1. monoclinic YLa2F3At6 (space group No. 8): DFT-LDA unit-cell volume (Z = 2) 725.9 Å³